DFT results

## cubic rubidium (Rb) [Im$\bar{3}$m], under biaxial strain of +0.8% in the (001) plane
PBEsol results
remark: doubtful: the k-mesh, or the interpolation on it, may be too coarse
basal-plane resistivity due to electron-phonon scattering at 300 K: 13.63 μΩ·cm
c-axis ρ$_e$-ph at 300 K: 14.50 μΩ·cm
dimensionless electron–phonon coupling λ$_{el}$-ph: 0.167
electron MFP at 300 K: 18.83 nm
lab value: unstrained Rb (bcc, Im-3m): resistivity 12.5 μΩ cm (293 K)